Computed values

At the DFT-r2SCAN level, CsHgAlF6 (space group Imma) shows a G of 20.9 GPa, a Young modulus of 53.8 GPa, a Poisson's ratio of 0.29, a density of 5.47 g/cc, a bulk modulus of elasticity of 42.0 GPa and a universal elastic anisotropy index of 0.57.
According to DFT-r2SCAN, Ba2MgAg2 (space group C2/m, no. 12) has a heat of formation of -0.22 eV atom⁻¹.
According to DFT-HSE06, CsI2Br (space group Pnma, no. 62) has an ε_∞ of 3.98, an optical refractive index of 1.99, an optical anisotropy Δn of 0.541, an optical reflectivity at photon energies below E_g of 0.110 and an electronic polarizability volume of 20.2 Å³ per formula unit.
At the r2SCAN+rVV10 level, RbK2LiCl4 (space group Cmcm, no. 63) shows a VB1–VB2 splitting of 0.00 eV.
According to DFT-r2SCAN, LaY3Fe4C4 (space group I4mm, no. 107) has a C33 of 119.3 GPa, a C44 of 33.36 GPa, a Hill-averaged Poisson ratio of 0.275, a longitudinal sound velocity v_l (polycrystalline) of 5.183 km s⁻¹, a speed of sound (shear waves, polycrystal) of 2.886 km s⁻¹ and an elastic Debye temperature θ_D of 385.3 K.
At the DFT-r2SCAN level, Ta10W (space group C2/m) shows an unscreened Drude ħω_p of 6.62 eV, a smallest principal Drude plasma energy ħω_p of 6.50 eV, a plasmonic figure of merit −ε′/ε″ at 633 nm of 0.27, a solar absorptivity of the opaque material of 33 %, a luminous transmittance of a 10 nm thick film of 39 % and an interband ε_2 averaged over 800–2500 nm of 16.
According to DFT-PBEsol, Sc4PN3 (space group Pm-3m, no. 221) has a modulus of rigidity (Hill average) of 122.4 GPa, a Hill-averaged Young's modulus of 293.0 GPa, a highest Gamma-point phonon wavenumber of the calculated cell of 548.7 cm^-1, a Hill-averaged Poisson ratio of 0.197, a longitudinal sound velocity v_l (polycrystalline) of 8.952 km s⁻¹ and a speed of sound (shear waves, polycrystal) of 5.500 km s⁻¹.
At the DFT-HSE06 level, Cd2As3I (space group C2/c, no. 15) shows a theoretical band gap of 1.43 eV.